First-principles data

r2SCAN meta-GGA gives Hf3ZnN in C2/m a reflectance (450 nm) of 49 %, a reflectance (550 nm) of 52 %, a reflectance (633 nm) of 51 % and a reflectance (650 nm) of 51 %.